Calculated properties

Formula & Symmetry & Theory & Result \\
\hline
Co2FeGe & P4/mmm, tetragonal & r²SCAN & states at the Fermi level per eV per atom of its element (Co 3d) 0.16; states at the Fermi level per eV per atom of its element (Fe 3d) 0.16; states at the Fermi level per eV per atom of its element (Ge 4s) 0.073; states at the Fermi level per eV per atom of its element (Ge 4p) 0.16 \\
Bi5Ca8Sn & I-4, tetragonal & r2SCAN+rVV10 & states at the Fermi level per eV per atom of its element (Ca 3d) 0.059; states at the Fermi level per eV per atom of its element (Sn 5s) 0.002; states at the Fermi level per eV per atom of its element (Sn 5p) 0.47; states at the Fermi level per eV per atom of its element (Bi 6s) 0.002; states at the Fermi level per eV per atom of its element (Bi 6p) 0.14 \\